First-principles data

At the PET-MAD-S 1.6 (machine-learned potential) level, Zn2NF [I41/amd] shows a unit cell volume (16 atoms) of 176.3 Å³. According to r2SCAN, Ir5Ni4 [I4/mmm] has a conventional cell volume (Z = 2) of 232.9 Å³. According to HSE06, PtGaAgZn [P4mm] has a unit cell volume (4 atoms) of 65.19 Å³. At the PBE+D3 level, KAl3(SO4)2(OH)6 [R-3m] shows a unit cell volume (hexagonal axes, Z = 3) of 734.0 Å³ and a volume per atom of 9.410 Å³. According to PET-MAD-S 1.6 (machine-learned potential), Cd3BeSe4 [R3m] has a unit cell volume (hexagonal axes) of 619.7 Å³ and a number of formula units Z of 3. At the Stillinger-Weber (force field) level, Hg4Zn4S7Se [P3m1] shows a volume of the conventional unit cell of 364.5 Å³ and a number of formula units Z of 1. At the MACE-MPA-0 (machine-learned potential) level, RhNi [P4/mmm] shows a conventional cell volume (Z = 1) of 25.48 Å³. At the AM05 level, CsMg4PAs2 [P4/mmm] shows a unit cell volume (8 atoms) of 210.9 Å³.